First-principles data

r2SCAN+U predicts that La₂CuPtO₆ (space group C2/m, #12) has a ΔH_f of -2.3 eV/atom.

DFT-PBEsol gives AlCuSSe (space group C2/m) a ΔH_f of -0.6 eV/atom.